Calculated properties

When rhombohedral Ca<sub>3</sub>Si<sub>9</sub>B<sub>36</sub>C (space group R3m) is calculated with r²SCAN, the vibrational contribution to the entropy at 50 K is 5 J/(mol K), the vibrational contribution to the entropy at 100 K is 49 J/(mol K), the vibrational contribution to the entropy at 200 K is 211 J/(mol K), the vibrational contribution to the entropy at 298 K is 416 J/(mol K), the vibrational contribution to the entropy at 600 K is 1004 J/(mol K) and the vibrational contribution to the entropy at 1000 K is 1558 J/(mol K).
When CaInF5 (space group C2/c) is calculated with r²SCAN, the vibrational contribution to the entropy at 50 K is 21.0 J/(mol K), the vibrational contribution to the entropy at 100 K is 63.7 J/(mol K), the vibrational contribution to the entropy at 200 K is 140.0 J/(mol K), the vibrational contribution to the entropy at 298 K is 196.7 J/(mol K), the vibrational contribution to the entropy at 600 K is 309.4 J/(mol K) and the vibrational contribution to the entropy at 1000 K is 396.2 J/(mol K).
We ran r²SCAN on cubic In<sub>3</sub>S<sub>4</sub> (indium sulfide) (space group Fd-3m) and found that its vibrational contribution to the entropy at 50 K is 37.1 J/(mol K), its vibrational contribution to the entropy at 100 K is 96.6 J/(mol K), its vibrational contribution to the entropy at 200 K is 191.8 J/(mol K), its vibrational contribution to the entropy at 298 K is 255.5 J/(mol K), its vibrational contribution to the entropy at 600 K is 373.8 J/(mol K) and its vibrational contribution to the entropy at 1000 K is 462.0 J/(mol K).
When monoclinic Rb<sub>6</sub>I<sub>5</sub> (rubidium iodide) (space group C2/m) is calculated with r2SCAN+rVV10, the vibrational contribution to the entropy at 50 K is 190 J/(mol K), the vibrational contribution to the entropy at 100 K is 356 J/(mol K), the vibrational contribution to the entropy at 200 K is 540 J/(mol K), the vibrational contribution to the entropy at 298 K is 649 J/(mol K), the vibrational contribution to the entropy at 600 K is 839 J/(mol K) and the vibrational contribution to the entropy at 1000 K is 980 J/(mol K).
We ran r²SCAN on BaAl2P2 (space group P21/c) and found that its vibrational contribution to the entropy at 50 K is 15.5 J/(mol K), its vibrational contribution to the entropy at 100 K is 45.5 J/(mol K), its vibrational contribution to the entropy at 200 K is 100.5 J/(mol K), its vibrational contribution to the entropy at 298 K is 142.5 J/(mol K), its vibrational contribution to the entropy at 600 K is 224.0 J/(mol K) and its vibrational contribution to the entropy at 1000 K is 286.5 J/(mol K).
We ran r2SCAN+U+rVV10 on tetragonal dirubidium manganese tetrachloride (Rb2MnCl4) (space group I4/mmm) and found that its vibrational contribution to the entropy at 50 K is 51.1 J/(mol K), its vibrational contribution to the entropy at 100 K is 126.7 J/(mol K), its vibrational contribution to the entropy at 200 K is 230.3 J/(mol K), its vibrational contribution to the entropy at 298 K is 296.8 J/(mol K), its vibrational contribution to the entropy at 600 K is 416.5 J/(mol K) and its vibrational contribution to the entropy at 1000 K is 504.7 J/(mol K).
When Ca6PdO8 (space group Fm-3m) is calculated with r²SCAN, the vibrational contribution to the entropy at 50 K is 9 J/(mol K), the vibrational contribution to the entropy at 100 K is 51 J/(mol K), the vibrational contribution to the entropy at 200 K is 174 J/(mol K), the vibrational contribution to the entropy at 298 K is 284 J/(mol K), the vibrational contribution to the entropy at 600 K is 518 J/(mol K) and the vibrational contribution to the entropy at 1000 K is 702 J/(mol K).
We ran r²SCAN on rhombohedral cadmium metatitanate (CdTiO3) and found that its vibrational contribution to the entropy at 50 K is 7.0 J/(mol K), its vibrational contribution to the entropy at 100 K is 25.5 J/(mol K), its vibrational contribution to the entropy at 200 K is 66.5 J/(mol K), its vibrational contribution to the entropy at 298 K is 101.5 J/(mol K), its vibrational contribution to the entropy at 600 K is 177.0 J/(mol K) and its vibrational contribution to the entropy at 1000 K is 238.0 J/(mol K). Experimentally, it has a standard entropy of 104.6 J/(mol K) (hexagonal, 298 K).
We ran r²SCAN on Sr2CeO4 (space group Pbam) and found that its vibrational contribution to the entropy at 50 K is 11.9 J/(mol K), its vibrational contribution to the entropy at 100 K is 46.9 J/(mol K), its vibrational contribution to the entropy at 200 K is 119.0 J/(mol K), its vibrational contribution to the entropy at 298 K is 175.0 J/(mol K), its vibrational contribution to the entropy at 600 K is 287.7 J/(mol K) and its vibrational contribution to the entropy at 1000 K is 374.5 J/(mol K).
When tetragonal intermetallic Mg<sub>2</sub>Pt (space group I4/mcm) is calculated with r²SCAN, the vibrational contribution to the entropy at 50 K is 9.9 J/(mol K), the vibrational contribution to the entropy at 100 K is 31.8 J/(mol K), the vibrational contribution to the entropy at 200 K is 69.9 J/(mol K), the vibrational contribution to the entropy at 298 K is 96.6 J/(mol K), the vibrational contribution to the entropy at 600 K is 146.7 J/(mol K) and the vibrational contribution to the entropy at 1000 K is 184.5 J/(mol K).
When BaLa2(Te3O8)(TeO3)2 (space group C2/c) is calculated with r²SCAN, the vibrational contribution to the entropy at 50 K is 68 J/(mol K), the vibrational contribution to the entropy at 100 K is 191 J/(mol K), the vibrational contribution to the entropy at 200 K is 405 J/(mol K), the vibrational contribution to the entropy at 298 K is 568 J/(mol K), the vibrational contribution to the entropy at 600 K is 906 J/(mol K) and the vibrational contribution to the entropy at 1000 K is 1175 J/(mol K).
When elpasolite Cs2NaYF6 (space group Fm-3m) is calculated with r²SCAN, the vibrational contribution to the entropy at 50 K is 46 J/(mol K), the vibrational contribution to the entropy at 100 K is 127 J/(mol K), the vibrational contribution to the entropy at 200 K is 254 J/(mol K), the vibrational contribution to the entropy at 298 K is 342 J/(mol K), the vibrational contribution to the entropy at 600 K is 508 J/(mol K) and the vibrational contribution to the entropy at 1000 K is 633 J/(mol K).
We ran r²SCAN on orthorhombic RbIn(SeO<sub>3</sub>)<sub>2</sub> (space group Pnma) and found that its vibrational contribution to the entropy at 50 K is 32 J/(mol K), its vibrational contribution to the entropy at 100 K is 90 J/(mol K), its vibrational contribution to the entropy at 200 K is 184 J/(mol K), its vibrational contribution to the entropy at 298 K is 255 J/(mol K), its vibrational contribution to the entropy at 600 K is 406 J/(mol K) and its vibrational contribution to the entropy at 1000 K is 527 J/(mol K).
When MnGaAlSe4 (space group I-4) is calculated with r2SCAN+rVV10, the vibrational contribution to the entropy at 50 K is 32.2 J/(mol K), the vibrational contribution to the entropy at 100 K is 87.5 J/(mol K), the vibrational contribution to the entropy at 200 K is 177.1 J/(mol K), the vibrational contribution to the entropy at 298 K is 239.4 J/(mol K), the vibrational contribution to the entropy at 600 K is 357.0 J/(mol K) and the vibrational contribution to the entropy at 1000 K is 444.5 J/(mol K).
We ran r2SCAN+U on monoclinic Ag<sub>3</sub>CrF<sub>7</sub> (silver chromium fluoride) (space group Cm) and found that its vibrational contribution to the entropy at 50 K is 51 J/(mol K), its vibrational contribution to the entropy at 100 K is 126 J/(mol K), its vibrational contribution to the entropy at 200 K is 251 J/(mol K), its vibrational contribution to the entropy at 298 K is 343 J/(mol K), its vibrational contribution to the entropy at 600 K is 521 J/(mol K) and its vibrational contribution to the entropy at 1000 K is 659 J/(mol K).
We ran r²SCAN on RhPTe (space group P213) and found that its vibrational contribution to the entropy at 50 K is 4.5 J/(mol K), its vibrational contribution to the entropy at 100 K is 20.7 J/(mol K), its vibrational contribution to the entropy at 200 K is 54.9 J/(mol K), its vibrational contribution to the entropy at 298 K is 80.4 J/(mol K), its vibrational contribution to the entropy at 600 K is 129.6 J/(mol K) and its vibrational contribution to the entropy at 1000 K is 167.1 J/(mol K).
We ran r2SCAN+U on V4O7 (space group P-1) and found that its vibrational contribution to the entropy at 50 K is 4 J/(mol K), its vibrational contribution to the entropy at 100 K is 26 J/(mol K), its vibrational contribution to the entropy at 200 K is 99 J/(mol K), its vibrational contribution to the entropy at 298 K is 170 J/(mol K), its vibrational contribution to the entropy at 600 K is 333 J/(mol K) and its vibrational contribution to the entropy at 1000 K is 466 J/(mol K). Experiment gives it a standard entropy of 218 J/(mol K) (298 K).
We ran r²SCAN on TbPO4 (space group I41/amd) and found that its vibrational contribution to the entropy at 50 K is 5.4 J/(mol K), its vibrational contribution to the entropy at 100 K is 23.4 J/(mol K), its vibrational contribution to the entropy at 200 K is 64.2 J/(mol K), its vibrational contribution to the entropy at 298 K is 99.0 J/(mol K), its vibrational contribution to the entropy at 600 K is 180.0 J/(mol K) and its vibrational contribution to the entropy at 1000 K is 250.2 J/(mol K).
When triclinic MgNi<sub>2</sub>AsO<sub>6</sub> (space group P1) is calculated with r2SCAN+U, the vibrational contribution to the entropy at 50 K is 4 J/(mol K), the vibrational contribution to the entropy at 100 K is 23 J/(mol K), the vibrational contribution to the entropy at 200 K is 84 J/(mol K), the vibrational contribution to the entropy at 298 K is 147 J/(mol K), the vibrational contribution to the entropy at 600 K is 292 J/(mol K) and the vibrational contribution to the entropy at 1000 K is 412 J/(mol K).
When tetragonal AgCuHgSnS<sub>4</sub> (space group I-4) is calculated with r²SCAN, the vibrational contribution to the entropy at 50 K is 60.8 J/(mol K), the vibrational contribution to the entropy at 100 K is 128.8 J/(mol K), the vibrational contribution to the entropy at 200 K is 232.0 J/(mol K), the vibrational contribution to the entropy at 298 K is 303.2 J/(mol K), the vibrational contribution to the entropy at 600 K is 437.6 J/(mol K) and the vibrational contribution to the entropy at 1000 K is 538.4 J/(mol K).
When hexagonal cadmium monosulfide (CdS) (space group P6<sub>3</sub>mc) is calculated with r2SCAN+rVV10, the vibrational contribution to the entropy at 50 K is 13.2 J/(mol K), the vibrational contribution to the entropy at 100 K is 29.4 J/(mol K), the vibrational contribution to the entropy at 200 K is 55.0 J/(mol K), the vibrational contribution to the entropy at 298 K is 72.8 J/(mol K), the vibrational contribution to the entropy at 600 K is 106.2 J/(mol K) and the vibrational contribution to the entropy at 1000 K is 131.4 J/(mol K). When CdS (greenockite, P63mc) is measured, the standard entropy is 16.8 cal/(mol K) (298.15 K).
When olivine-type CaMnSiO<sub>4</sub> is calculated with r2SCAN+U, the vibrational contribution to the entropy at 50 K is 5.6 J/(mol K), the vibrational contribution to the entropy at 100 K is 28.0 J/(mol K), the vibrational contribution to the entropy at 200 K is 79.8 J/(mol K), the vibrational contribution to the entropy at 298 K is 125.3 J/(mol K), the vibrational contribution to the entropy at 600 K is 225.4 J/(mol K) and the vibrational contribution to the entropy at 1000 K is 309.4 J/(mol K).
We ran r2SCAN+rVV10 on tetragonal NdTeCl (space group P4/nmm) and found that its vibrational contribution to the entropy at 50 K is 15.0 J/(mol K), its vibrational contribution to the entropy at 100 K is 45.0 J/(mol K), its vibrational contribution to the entropy at 200 K is 88.8 J/(mol K), its vibrational contribution to the entropy at 298 K is 116.7 J/(mol K), its vibrational contribution to the entropy at 600 K is 168.0 J/(mol K) and its vibrational contribution to the entropy at 1000 K is 206.1 J/(mol K).
We ran r²SCAN on Gd2CBr (space group P63/mmc) and found that its vibrational contribution to the entropy at 50 K is 16.4 J/(mol K), its vibrational contribution to the entropy at 100 K is 50.8 J/(mol K), its vibrational contribution to the entropy at 200 K is 102.4 J/(mol K), its vibrational contribution to the entropy at 298 K is 137.6 J/(mol K), its vibrational contribution to the entropy at 600 K is 204.4 J/(mol K) and its vibrational contribution to the entropy at 1000 K is 254.8 J/(mol K).
When half-Heusler ZrNiGe is calculated with r²SCAN, the vibrational contribution to the entropy at 50 K is 4.2 J/(mol K), the vibrational contribution to the entropy at 100 K is 22.2 J/(mol K), the vibrational contribution to the entropy at 200 K is 59.1 J/(mol K), the vibrational contribution to the entropy at 298 K is 85.8 J/(mol K), the vibrational contribution to the entropy at 600 K is 135.9 J/(mol K) and the vibrational contribution to the entropy at 1000 K is 173.7 J/(mol K).
When rhombohedral Mg<sub>2</sub>MnAl<sub>3</sub>S<sub>8</sub> (magnesium manganese aluminum sulfide) (space group R-3m) is calculated with r²SCAN, the vibrational contribution to the entropy at 50 K is 18 J/(mol K), the vibrational contribution to the entropy at 100 K is 80 J/(mol K), the vibrational contribution to the entropy at 200 K is 223 J/(mol K), the vibrational contribution to the entropy at 298 K is 337 J/(mol K), the vibrational contribution to the entropy at 600 K is 564 J/(mol K) and the vibrational contribution to the entropy at 1000 K is 739 J/(mol K).
We ran r²SCAN on monoclinic CaCuGe<sub>2</sub>O<sub>6</sub> (space group P2<sub>1</sub>/c) and found that its vibrational contribution to the entropy at 50 K is 10 J/(mol K), its vibrational contribution to the entropy at 100 K is 45 J/(mol K), its vibrational contribution to the entropy at 200 K is 122 J/(mol K), its vibrational contribution to the entropy at 298 K is 189 J/(mol K), its vibrational contribution to the entropy at 600 K is 336 J/(mol K) and its vibrational contribution to the entropy at 1000 K is 457 J/(mol K).
We ran r2SCAN+rVV10 on Mn2CrSe6 (space group C2/m) and found that its vibrational contribution to the entropy at 50 K is 32.4 J/(mol K), its vibrational contribution to the entropy at 100 K is 103.5 J/(mol K), its vibrational contribution to the entropy at 200 K is 223.2 J/(mol K), its vibrational contribution to the entropy at 298 K is 305.1 J/(mol K), its vibrational contribution to the entropy at 600 K is 457.2 J/(mol K) and its vibrational contribution to the entropy at 1000 K is 570.6 J/(mol K).
We ran r²SCAN on monoclinic Ag<sub>2</sub>GaS<sub>3</sub> (silver gallium sulfide) (space group Cc) and found that its vibrational contribution to the entropy at 50 K is 39.6 J/(mol K), its vibrational contribution to the entropy at 100 K is 87.6 J/(mol K), its vibrational contribution to the entropy at 200 K is 163.8 J/(mol K), its vibrational contribution to the entropy at 298 K is 216.6 J/(mol K), its vibrational contribution to the entropy at 600 K is 316.8 J/(mol K) and its vibrational contribution to the entropy at 1000 K is 392.4 J/(mol K).
We ran r²SCAN on rhombohedral Mg<sub>2</sub>ScNbO<sub>6</sub> (magnesium scandium niobium oxide) (space group R3) and found that its vibrational contribution to the entropy at 50 K is 4 J/(mol K), its vibrational contribution to the entropy at 100 K is 26 J/(mol K), its vibrational contribution to the entropy at 200 K is 93 J/(mol K), its vibrational contribution to the entropy at 298 K is 159 J/(mol K), its vibrational contribution to the entropy at 600 K is 307 J/(mol K) and its vibrational contribution to the entropy at 1000 K is 429 J/(mol K).
We ran r²SCAN on CaLa2PdO6 (space group P21/c) and found that its vibrational contribution to the entropy at 50 K is 17 J/(mol K), its vibrational contribution to the entropy at 100 K is 59 J/(mol K), its vibrational contribution to the entropy at 200 K is 148 J/(mol K), its vibrational contribution to the entropy at 298 K is 222 J/(mol K), its vibrational contribution to the entropy at 600 K is 377 J/(mol K) and its vibrational contribution to the entropy at 1000 K is 500 J/(mol K).
When CuAu-type InGaAs<sub>2</sub> is calculated with r2SCAN+rVV10, the vibrational contribution to the entropy at 50 K is 19.2 J/(mol K), the vibrational contribution to the entropy at 100 K is 52.0 J/(mol K), the vibrational contribution to the entropy at 200 K is 105.2 J/(mol K), the vibrational contribution to the entropy at 298 K is 141.6 J/(mol K), the vibrational contribution to the entropy at 600 K is 209.2 J/(mol K) and the vibrational contribution to the entropy at 1000 K is 259.6 J/(mol K).